DFT results

r2SCAN meta-GGA run on cadmium metagermanate perovskite finished: unit cell volume = 206.9 Å³, number of formula units Z = 4
r2SCAN meta-GGA run on Tc2Cr3C4 [R3m, No. 160] finished: volume of the conventional unit cell (hexagonal axes, Z = 3) = 250.6 Å³